DFT results

1. AlN, Ge–S complex (Ge_Al–S_N): PBE0 (+2/0) CTL above the VBM 4.27 eV, (0/-1) CTL above the VBM 5.67 eV, (-1/-2) CTL above the VBM 5.90 eV
2. Hf₂Ni₄ZnAl [No. 164]: GGA-PBEsol electronic density of states near the Fermi level (within about 0.2 eV) 0.654 states/eV per atom